Crystal & Symmetry & Functional & Remark & Magnetic moment [μB per formula unit] \\
\hline
LiSbF$_6$ & R-3 & r²SCAN & - & 0.00 \\
NaW$_2$O$_6$ & P4/m & r2SCAN+U & the magnetic order is undecided & 0.34 \\
RbRuO$_3$ & Pm-3m & r²SCAN & - & 0.00 \\
MnNi$_7$ & Fm-3m & PBEsol+SOC & - & 7.68 \\
MgFeGa$_2$ & Pnma & r²SCAN & - & 0.00 \\
FePd$_3$ & R-3m & r²SCAN & - & 4.44 \\
LaRhPtAl & Cmcm & r²SCAN & - & 0.00 \\
BaGd$_2$NiO$_5$ & Immm & GGA-PBEsol & other calculations of this phase find no net moment & 15.16 \\
W$_3$Fe & Fm-3m & r2SCAN+SOC & not the ground state & 2.18 \\
Bi$_3$CuO$_6$ & P2/c & r2SCAN+U & - & 0.00 \\
Mn$_3$NiPt$_2$Sb$_3$ & Imm2 & r²SCAN & - & 12.38 \\
La$_4$Rh$_2$Br$_3$ & P-3m1 & optB86b-vdW & - & 0.00 \\
CrFe3Al2 & Cmmm & r²SCAN & - & 0.00 \\
UNiSb & P6$_3$/mmc & GGA-PBEsol & another spin order may be lower & 2.13 \\
tetragonal SrSnO$_3$ & - & r²SCAN & - & 0.00 \\
FeCoPt2 & Pmmm & revPBE & another spin order may be lower & 5.56 \\
YZr$_3$Al$_8$ & R3m & r²SCAN & the magnetic order is undecided & 0.43 \\
B2 FeRh & Pm-3m & optB88-vdW & - & 4.16 \\
Fe6Co2MnNi & P4mm & HSE & doubtful: the cell isn't fully relaxed; another spin order may be lower & 26.08 \\
Sr$_3$ScNiO$_6$ & R-3c & PBE+U & - & 1.00 \\
Na$_3$GdMn$_2$O$_6$ & P-1 & GGA-PBEsol & - & 0.00 \\
Mn$_2$F$_3$ & F-43m & HSE & - & 0.00 \\
Cu5In3 & Pm & r²SCAN & - & 0.00 \\
GdLaSiP9 & P21/m & PBE+U & another spin order may be lower & 7.34 \\